amorphous Hf2Si2O5N2, interstitial H, mean over sites; DFT-r2SCAN (remark: the same calculation in HSE06 failed its lab check in oxides; a learned potential made the glass); (+1/0) donor level above the valence band 2.93 eV; (0/−1) acceptor level above the valence band 1.47 eV; (+1/−1) transition level above the valence band 2.20 eV